When Ti2AlN in P63/mmc is calculated with the RPA on formation and cohesion (on r²SCAN's orbitals), the cohesive energy in the random-phase approximation is 5.47 eV per atom.
When ZrTiCr4 in P-3m1 is calculated with the RPA on formation and cohesion (on r²SCAN's orbitals), the cohesive energy in the random-phase approximation is 4.23 eV per atom.